At the SevenNet-l3i5 (machine-learned potential) level, CdSb [Pbca] shows a volume of the conventional unit cell of 486.4 Å³ and a number of atoms in the cell of 16.
At the r2SCAN+D3(BJ)-ATM level, KRb2Cu3As2 [R-3m] shows a unit-cell volume (hexagonal axes) of 622.4 Å³ and a number of formula units Z of 3.
According to HSE06, Ti4Ge2SnPb [P2/m] has a unit cell volume of 155.0 Å³ and a number of atoms in the cell of 8.
At the r2SCAN level, YScFe2CGe2 [Cm] shows a unit cell volume (Z = 2) of 212.3 Å³.
At the r2SCAN level, Sr4BiV6MoO22 [P1] shows a conventional cell volume (34 atoms) of 474.3 Å³.
At the PBE+D3(BJ) level, ordered TiVS3.5Se0.5 [Pm] shows a cell volume V (12 atoms) of 212.8 Å³ and a volume per atom of 17.73 Å³.
At the r2SCAN+rVV10 level, C12H12Cl2CuN8O8 [C2/m] shows a cell volume (Z = 2) of 858.3 Å³ and a volume per atom of 9.980 Å³.
According to MACE-MPA-0 (machine-learned potential), ScVMnCo [P4mm] has a volume of the unit cell (Z = 1) of 54.25 Å³.
At the PBE level, RbMnTe2 [I-4m2] shows a unit-cell volume of 284.4 Å³ and a number of atoms in the cell of 8.
According to PBEsol, HoCuAs2 [P4/nmm] has a volume of the unit cell of 143.2 Å³, a number of atoms in the cell of 8 and a volume per atom of 17.90 Å³.
According to HSEsol, KNbO2 [P6_3/mmc] has a cell volume of 97.52 Å³ and a number of formula units Z of 2.
According to SevenNet-0+D3(BJ) (machine-learned potential), ordered HgSe0.75Te0.25 [P3m1] has a cell volume (8 atoms) of 247.8 Å³ and a volume per atom of 30.98 Å³.
At the r2SCAN level, Zr4Sn2CN [P-3m1] shows a unit-cell volume (8 atoms) of 141.4 Å³.
According to rev-vdW-DF2, InAs7O12 [P1] has a volume of the conventional unit cell (Z = 1) of 293.5 Å³.
At the HSEsol level, RbCu2Br3 [Cmcm] shows a cell volume V (24 atoms) of 667.0 Å³.
According to vdW-DF-C09, Hf3Ge3N8 [R3] has a volume of the unit cell (hexagonal axes, 42 atoms) of 559.5 Å³ and a volume per atom of 13.32 Å³.
According to PET-OMAD-S (machine-learned potential), rock-salt KCl [Fm-3m] has a cell volume of 243.2 Å³ and a number of atoms in the cell of 8.
At the r2SCAN level, Ge2WN4 [P6_3/mmc] shows a volume of the unit cell of 160.4 Å³ and a number of atoms in the cell of 14.
According to PBEsol, CsK2Rb2F5 [C2/m] has a unit-cell volume of 431.1 Å³ and a number of formula units Z of 2.
According to r2SCAN, Zr2TiNi [P4/mmm] has a volume of the conventional unit cell of 72.50 Å³, a number of atoms in the cell of 4 and a volume per atom of 18.12 Å³.
According to MS-PBEl, SrCo4P3 [P4/mmm] has a cell volume V (Z = 1) of 114.3 Å³.
According to PBE, Mo [Im-3m] has a volume of the unit cell of 31.63 Å³, a number of atoms in the cell of 2 and a volume per atom of 15.81 Å³.
According to r2SCAN, Ba2NH [P-3m1] has a unit cell volume of 92.16 Å³ and a number of atoms in the cell of 4.
At the PBEsol level, SrTiF6 [R-3m] shows a unit cell volume (hexagonal axes) of 308.6 Å³, a number of formula units Z of 3 and a volume per atom of 12.86 Å³.